Ta₂CuLiO₆ (space group R3, no. 146) / r²SCAN / volume of the conventional unit cell (hexagonal axes, Z = 3) 323.1 Å³
W₂V₃C₂N₃ (space group R3m, no. 160) / r²SCAN / volume of the conventional unit cell (hexagonal axes, Z = 3) 283.5 Å³
CdAg₂TeI₂ (space group Imm2, no. 44) / r²SCAN+rVV10 / volume of the conventional unit cell 417.2 Å³ / number of formula units Z 2
PbH₄O₂Br₂ (space group C2/m, no. 12) / SG4 / volume of the conventional unit cell 377.8 Å³ / number of atoms in the cell 18
TiHfSn₂O₆ (space group Amm2, no. 38) / SevenNet-l3i5 (machine-learned potential) / volume of the conventional unit cell 279.7 Å³ / number of formula units Z 2 / volume per atom 13.98 Å³
YAgAl (space group C2/m) / PET-OMat-S (machine-learned potential) / volume of the conventional unit cell 261.1 Å³ / number of formula units Z 4
Ba₅P₄ (space group Cmce, no. 64) / SevenNet-0+D3(BJ) (machine-learned potential) / volume of the conventional unit cell 1143 Å³ / number of formula units Z 4
Sr2Ti2P2OF2 (space group I4/mmm) / SevenNet-l3i5 (machine-learned potential) / volume of the conventional unit cell (Z = 2) 313.9 Å³
Tl₃Fe (space group P4₂/mnm, no. 136) / MACE-MPA-0 (machine-learned potential) / volume of the conventional unit cell 407.2 Å³ / number of atoms in the cell 16
AlBP₂ (space group P4̄m2, no. 115) / PBEsol / volume of the conventional unit cell 62.78 Å³ / number of formula units Z 1 / volume per atom 15.70 Å³
AuNb₆V (space group Amm2, no. 38) / r²SCAN / volume of the conventional unit cell (Z = 2) 277.0 Å³
Pt₃ScY₄ (space group I4/mcm, no. 140) / r²SCAN / volume of the conventional unit cell 752.0 Å³ / number of formula units Z 4